First-principles data

orthorhombic GeSi3TaV3 (Pmm2)
functional: PET-MAD-S 1.6 (machine-learned potential)
unit cell volume (Z = 1): 111.3 Å³

Y6Mg23H (Fm-3m)
functional: DFT-r2SCAN
unit cell volume (120 atoms): 2860 Å³

In2Al2As3Bi (R3m)
functional: DFT-HSE06
cell volume V (hexagonal axes, Z = 3): 665.1 Å³
volume per atom: 27.71 Å³

rutile VO2 (P42/mnm)
functional: DFT-PBEsol
remark: doubtful
cell volume: 57.34 Å³
number of atoms in the cell: 6

rhombohedral Mg2Pd2Zn15 (R-3m)
functional: DFT-r2SCAN
unit cell volume (hexagonal axes): 860.7 Å³
number of formula units Z: 3

orthorhombic CHf3O2 (Immm)
functional: DFT-PBEsol
unit cell volume (12 atoms): 141.7 Å³
volume per atom: 11.81 Å³

Y2GeO5 (Cmc21)
functional: SG4
cell volume V (32 atoms): 422.9 Å³
volume per atom: 13.22 Å³

Ti2Ni (I4/mcm)
functional: SCAN+rVV10
volume of the unit cell: 173.9 Å³
number of atoms in the cell: 12

Ag2CdGeSeS3 (Cm)
functional: DFT-r2SCAN
conventional cell volume: 380.3 Å³
number of atoms in the cell: 16

rhombohedral CaHfN2 (R-3m)
functional: DFT-PBEsol
unit cell volume (hexagonal axes): 153.6 Å³
number of formula units Z: 3

monoclinic CoPd5 (C2/m)
functional: MACE-MPA-0 (machine-learned potential)
unit-cell volume (12 atoms): 178.5 Å³
volume per atom: 14.88 Å³

ZrNbSi2 (P21/m)
functional: r²SCAN+SOC
cell volume V (8 atoms): 131.6 Å³
volume per atom: 16.45 Å³